We ran r²SCAN on an excess electron self-trapped as a small polaron in rhombohedral lithium tantalum niobium oxide (Li2TaNbO6) (R3) and found that its trapping energy is 0.50 eV, its level below conduction band is 1.38 eV and its distortion energy is 0.88 eV.
We ran r²SCAN on a self-trapped hole in Ag2ZnSiS4 (Pmn21) (remark: no self-trapped carrier was found) and found that its trapping energy is 0.00 eV.
We ran r²SCAN on an excess electron self-trapped as a small polaron in hexagonal calcium germanide (Ca3Ge4) (P63/m) (remark: no self-trapped carrier was found) and found that its trapping energy is 0.00 eV.
We ran r²SCAN on a self-trapped hole (STH) in hexagonal molybdenum nitride (MoN2) (P63/mmc) (remark: no self-trapped carrier was found) and found that its trapping energy is 0.00 eV.
When an excess electron self-trapped as a small polaron in cubic Mg3As2 (Ia-3) is calculated with r²SCAN (remark: no self-trapped carrier was found), the trapping energy is 0.00 eV.
We ran r²SCAN on a self-trapped hole (STH) in wurtzite-stannite Cu2ZnSnS4 (remark: no self-trapped carrier was found) and found that its trapping energy is 0.00 eV.
We ran r²SCAN on an excess electron self-trapped as a small polaron in monoclinic KBOF2 (P21/c) (remark: no self-trapped carrier was found) and found that its trapping energy is 0.00 eV.
We ran r²SCAN on a self-trapped hole in WO3 (P21/c) and found that its trapping energy is 0.39 eV, its level above valence band is 1.19 eV, its distortion energy is 0.80 eV and its hopping barrier is 0.08 eV.
When an excess electron self-trapped as a small polaron in hexagonal WSeS (P-6m2) is calculated with r2SCAN+rVV10 (remark: no self-trapped carrier was found), the trapping energy is 0.00 eV.
When an excess electron self-trapped as a small polaron in tetragonal neodymium sulfide (Nd10S19) (P42/n) is calculated with r²SCAN (remark: no self-trapped carrier was found), the trapping energy is 0.00 eV.
We ran r²SCAN on an excess electron self-trapped as a small polaron in hexagonal Bi3(TeO6)(BO3) (P63) and found that its trapping energy is 0.74 eV, its level below conduction band is 2.24 eV and its distortion energy is 1.50 eV.
When a self-trapped hole in ZnS (P3m1) is calculated with r²SCAN (remark: no self-trapped carrier was found), the trapping energy is 0.00 eV.
We ran r2SCAN+rVV10 on an excess electron self-trapped as a small polaron in monoclinic CsTeSe3 (P21/c) and found that its trapping energy is 0.08 eV, its level below conduction band is 0.81 eV and its distortion energy is 0.73 eV.
We ran r²SCAN on an excess electron self-trapped as a small polaron in hexagonal La3AgSiS7 (P63) (remark: no self-trapped carrier was found) and found that its trapping energy is 0.00 eV.
We ran r²SCAN on a self-trapped hole (STH) in trigonal Sr3P6O6N8 (P-3) and found that its trapping energy is 0.29 eV, its level above valence band is 1.45 eV and its distortion energy is 1.16 eV.
We ran r2SCAN+rVV10 on a self-trapped electron in CaTe2 (Pa-3) and found that its trapping energy is 0.52 eV, its level below conduction band is 1.17 eV, its distortion energy is 0.65 eV and its hopping barrier is 0.29 eV.
We ran r²SCAN on an excess electron self-trapped as a small polaron in tetragonal CuBS2 (I-42d) (remark: no self-trapped carrier was found) and found that its trapping energy is 0.00 eV.
We ran r2SCAN+rVV10 on an excess electron self-trapped as a small polaron in triclinic C32H22F10N2O6 (P-1) (remark: the carrier may be free) and found that its trapping energy is 0.39 eV, its level below conduction band is 0.82 eV and its distortion energy is 0.43 eV.
When an excess electron self-trapped as a small polaron in double perovskite Cs2NaScF6 is calculated with r²SCAN, the trapping energy is 1.62 eV, the level below conduction band is 3.35 eV and the distortion energy is 1.73 eV.
When a self-trapped electron in Cu2SiSeS2 (Imm2) is calculated with r²SCAN (remark: no self-trapped carrier was found), the trapping energy is 0.00 eV.
We ran r2SCAN+rVV10 on an excess electron self-trapped as a small polaron in rhombohedral indium aluminum antimonide (InAlSb2) (R3m) (remark: no self-trapped carrier was found) and found that its trapping energy is 0.00 eV.
We ran r²SCAN on an excess electron self-trapped as a small polaron in beta-Ga2O3 (C2/m) (remark: no self-trapped carrier was found) and found that its trapping energy is 0.00 eV.
When a self-trapped hole in As2Se2S (C2/m) is calculated with r2SCAN+rVV10 (remark: no self-trapped carrier was found), the trapping energy is 0.00 eV.
We ran r2SCAN+rVV10 on a self-trapped hole (STH) in monoclinic Sb2Te3 (C2/m) (remark: no self-trapped carrier was found) and found that its trapping energy is 0.00 eV.
When a self-trapped hole (STH) in hexagonal Hf2N2Se (P63/mmc) is calculated with r²SCAN (remark: no self-trapped carrier was found), the trapping energy is 0.00 eV.
When a self-trapped hole in pyrite-type MgSe2 (Pa-3) is calculated with r²SCAN (remark: no self-trapped carrier was found), the trapping energy is 0.00 eV.
When an excess electron self-trapped as a small polaron in orthorhombic barium magnesium telluride (BaMgTe2) (Pnma) is calculated with r2SCAN+rVV10 (remark: no self-trapped carrier was found), the trapping energy is 0.00 eV.
When a self-trapped hole (STH) in lapieite (CuNiSbS3) is calculated with r²SCAN (remark: no self-trapped carrier was found), the trapping energy is 0.00 eV.
We ran r2SCAN+rVV10 on a self-trapped electron in 1T-SnSe2 (P-3m1) (remark: no self-trapped carrier was found) and found that its trapping energy is 0.00 eV.
When a self-trapped electron in Zn2Ge2AsP3 (C2) is calculated with r²SCAN (remark: no self-trapped carrier was found), the trapping energy is 0.00 eV.
When an excess electron self-trapped as a small polaron in orthorhombic Li2(OH)I (Pnma) is calculated with r²SCAN (remark: no self-trapped carrier was found), the trapping energy is 0.00 eV.